First-principles data

crystal & space group & case & functional & surface ionisation energy [eV] \\
\hline
YCrS3(010) surface & Pnma & outermost layer half a plane of Cr, subsurface S, from the bulk band edges & HSE & 5.68 \\